Computed values

- cubic LuCu3Fe4O12 in Im-3: r2SCAN+U formation energy -1.5 eV per atom
- rhombohedral FeCo6 in R-3: DFT (r2SCAN) formation energy 0.0 eV per atom
- WIr2Pt in Ama2: DFT (r2SCAN) mean Bader basin volume (W) 12.2 Å³, mean Bader basin volume (Ir) 15.5 Å³, mean Bader basin volume (Pt) 15.6 Å³
- LaPtAl in Pnma: DFT (r2SCAN) rms displacement at 298 K (La, a) 0.091 Å, rms displacement at 298 K (La, b) 0.090 Å, rms displacement at 298 K (La, c) 0.095 Å, rms displacement at 298 K (Pt, a) 0.090 Å, rms displacement at 298 K (Pt, b) 0.090 Å, rms displacement at 298 K (Pt, c) 0.096 Å
- tetragonal CaWO4 in I41/a, nitrogen substituting for oxygen: r2SCAN with HSE06 band edges transition level above valence band (0/-1) 2.28 eV, transition level below conduction band (0/-1) 3.40 eV
- monoclinic Hf3SnO8 in P2, hafnium-site vacancy, at (0, 0, 0), Wyckoff 1a: r2SCAN with HSE06 band edges unpaired electrons (charge +3) 1, unpaired electrons (charge +1) 1, unpaired electrons (charge -3) 1, unpaired electrons (charge -4) 0.00
- tetragonal GaMoSbO6 in P42nm: DFT (r2SCAN) electrons per atom (filled shells, Ga 4s) 0.5, band centre from the valence band top (filled shells, Ga 4s) -8.25 eV, electrons per atom (filled shells, Ga 4p) 0.7, band centre from the valence band top (filled shells, Ga 4p) -6.34 eV, electrons per atom (filled shells, Mo 4d) 3.7, band centre from the valence band top (filled shells, Mo 4d) -4.03 eV
- Ti6VO12 in P-1: r2SCAN+U bulk over shear modulus 2.43, longitudinal sound speed 8.35 km/s, transverse sound speed 4.30 km/s, mean sound speed 4.82 km/s, Debye temperature 661 K, minimum lattice thermal conductivity 2.0 W/(m K)
- tetragonal ZnIn2SnP4 in I-42m: DFT (r2SCAN) gap slope with pressure 69.9 meV/GPa, calculated gap slope with log volume -4.94 eV, calculated least direct gap slope with log volume -4.94 eV, hydrostatic bulk modulus 70.6 GPa
- monoclinic FeRuSi3 in P21/c: DFT (r2SCAN) volume 13 Å³ per atom
- dehydrated K-natrolite (K2Al2Si3O10): DFT (r2SCAN) electron Frohlich coupling 5.40, electron polaron binding 198 meV, electron polaron mass 2.4 m_e, hole Frohlich coupling 14.0, mean longitudinal polar phonon 34 meV
- trigonal Sr3Ga2ZrO8 in P-3m1: DFT (r2SCAN) distance to the next valence band 0.00 eV
- tetragonal Mg4CuGa5 in I4: DFT (r2SCAN) nearest neighbours (Cu–Ga) 2.37 Å, nearest neighbours (Mg–Cu) 2.73 Å
- monoclinic La3Cu4Zn7 in C2/m: DFT (r2SCAN) electrons per atom (filled shells, Zn 3d) 10, band centre from the Fermi level (filled shells, Zn 3d) -7.38 eV
- Fe7Ni3, (100)-cut slab, ~13 Å thick ({110} of the parent cubic lattice): BLYP density of states within about 0.2 eV of the Fermi level 1.049 states/eV per atom, spin polarisation near the Fermi level -47.23 %, largest spin moment on one atom 2.979 μB
- orthorhombic La3OsO7 in Cmcm: DFT (r2SCAN) net magnetic moment 0.0 μB per atom
- orthorhombic Mg2HgS3 in Cmc21: r2SCAN+rVV10 bulk modulus 61 GPa
- orthorhombic ordered Rb0.5Li0.5TlTe in Pmc21: r2SCAN+rVV10 quadrupole coupling size (Li) 0.207 MHz, highest NQR line (Li) 0.104 MHz
- B-Ta2O5, oxygen-site vacancy, 8f site at (0.11, 0.45, 0.97): r2SCAN with HSE06 band edges (remark: further charges may be stable) emission width at 300 K (hole capture at charge +1) 0.67 eV
- trigonal Ti3O in P312, temp. 600 K: DFT (r2SCAN) (remark: metallic, and in good metals electrons carry most of the heat; the lattice part leaves out scattering by electrons, so may be too high) lattice thermal conductivity within one 100 nm grain (a) 5.7 W/(m K), lattice thermal conductivity within one 100 nm grain (b) 5.7 W/(m K), lattice thermal conductivity within one 100 nm grain (c) 6.1 W/(m K)
- WSeTe on WSe2: r2SCAN+rVV10 with HSE06 band edges electron barrier from the lower sheet into the upper 0.312 eV
- rhombohedral PtN2O2 in R-3m: BEEF-vdW shear modulus (Hill average) 21.47 GPa, Young's modulus (Hill average) 53.83 GPa, elastic constant C11 174.1 GPa, elastic constant C12 41.19 GPa, elastic constant C13 6.79 GPa
- rhombohedral K3In3RhO8 in R-3m: DFT (r2SCAN) mean electron effective mass 2.60 electron masses
- hexagonal LaCo4B in P6/mmm, spin-restricted: TASK density of states within about 0.4 eV of the Fermi level 1.365 states/eV per atom